Simulation summary

1. Rb3Li2GaMo4O16 [I-42d, #122]: r²SCAN size of the Ga NMR quadrupolar coupling C_Q 6.17 MHz, highest nuclear quadrupole resonance frequency of gallium 3.09 MHz, V_zz(Mo) 2.24 ×10²¹ V/m², asymmetry parameter of the electric field gradient at Mo 0.75, size of the Mo NMR quadrupolar coupling C_Q 1.19 MHz, highest nuclear quadrupole resonance frequency of molybdenum 0.328 MHz
2. ordered MgZnHf0.5Ti0.5Ir [P-4m2, #115]: PBEsol (remark: without LO-TO splitting) highest optical phonon frequency at Γ 318 cm-1
3. Sc5Ni2Te2 [Pnma, #62]: r²SCAN DOS(E_F) (with SOC) 0.66 per eV per atom
4. langbeinite K2Ni2(SO4)3: r2SCAN+U bulk modulus B_0 67 GPa